DFT results

Compound; Space group; System; Theory; Remark; Result
ordered In0.75Ga0.25Sb; Pmm2, No. 25; -; DFT (r2SCAN); without LO-TO splitting; ω_max(Γ) 202 cm^-1
Cr2O3; R-3c; (01-12) surface; r²SCAN+U; -; E_vac − E_VBM 5.43 eV
AgZn4Ga; F-43m, No. 216; -; DFT (r2SCAN); -; "n(Ag 4d) per atom summed over filled states 9.8; occupied Ag 4d band centre relative to EF -5.16 eV; n(Zn 3d) per atom summed over filled states 10; occupied Zn 3d band centre relative to EF -8.12 eV; n(Ga 4s) per atom summed over filled states 1.7; occupied Ga 4s band centre relative to EF -5.90 eV"
PdPt5Zn6; P2/m, No. 10; -; DFT (r2SCAN); -; single-crystal elastic constant C46 12.5 GPa